Computed values

Formula & Symmetry & Case & Functional & top-to-bottom frequency ratio of the lowest-lying gap in the PBEsol phonon spectrum (1 when there is no gap) & E$_{ZPE}$ from PBEsol phonons [meV atom⁻¹] & S$_{vib}$ (298 K, PBEsol) [J/(mol K)] & Average Sn vibrational frequency (PBEsol) [1/cm] & PBEsol ⟨F⟩ of Sn [N/m] & Single-axis r.m.s. vibration amplitude of tin at 0 K calculated with the PBEsol functional [Å] \\
\hline
SnNbTa & #63 & element: Sn & PBEsol, harmonic & 1 & 28.0 & 104.7 & 146 & 161 & 0.0331 \\